Calculated properties

DyMn₂Si₂ (dysprosium manganese silicide) (I4/mmm, no. 139), (112)-oriented surface / r2SCAN meta-GGA / WF: 4.00 eV
lithium orthoniobate (Pmn2$_1$), temperature: 600 K / r2SCAN meta-GGA / median heat-carrier MFP: 21 nm / median speed of heat-carrying phonons: 3.1 km/s / median heat-carrier lifetime: 6.4 ps